First-principles data

Na3InO3 [P21/c] by r²SCAN => volume of the conventional unit cell 416.6 Å³, number of formula units Z 4
Hf4In3 intermetallic [P6/mmm] by r²SCAN => unit-cell volume 150.6 Å³, number of formula units Z 1
BaCa3Ge4O12 [Pm] by rigid-ion Morse (force field) (remark: doubtful) => unit cell volume 218.1 Å³, number of atoms in the cell 20, volume per atom 10.90 Å³
ScSiSe3 [R-3] by HSE06+D3 => cell volume (hexagonal axes) 746.3 Å³, number of formula units Z 6
BaCu(CO3)F2 [Pbcm] by r²SCAN => unit cell volume (Z = 4) 399.0 Å³, volume per atom 12.47 Å³
Cd4SSe3 [Cm] by Stillinger-Weber (force field) => cell volume (16 atoms) 431.2 Å³, volume per atom 26.95 Å³
lead lanthanum oxide PbLa2O2 [I4/mmm] by r2SCAN+rVV10 => cell volume 239.0 Å³, number of atoms in the cell 10
TiGe2O6 [P4_2/mnm] by r2SCAN+rVV10 => unit-cell volume 173.9 Å³, number of atoms in the cell 18
sodium carbide NaC6 [P6_3/mmc] by r2SCAN+rVV10 => unit cell volume (14 atoms) 144.9 Å³
BaCu3Si [R3m] by r²SCAN => cell volume V (hexagonal axes) 292.1 Å³, number of formula units Z 3
In4GeS3 [I4/mmm] by r²SCAN => unit cell volume 354.0 Å³, number of formula units Z 2, volume per atom 22.13 Å³
aluminum bismuth phosphide Al5BiP4 [P2_1] by r2SCAN+rVV10 => unit cell volume 444.8 Å³, number of atoms in the cell 20, volume per atom 22.24 Å³
ZrCoCu intermetallic [Imma] by r²SCAN => conventional cell volume 172.6 Å³, number of atoms in the cell 12
titanium tungsten vanadium carbide Ti4WV3C4 [R3m] by r²SCAN => volume of the conventional unit cell (hexagonal axes, Z = 3) 436.9 Å³
CdZn4Se3Te2 [C2] by GGA-PBEsol => unit cell volume (20 atoms) 510.8 Å³
Ca2PBr [R-3m] by r2SCAN+rVV10 => unit cell volume (hexagonal axes) 320.0 Å³, number of formula units Z 3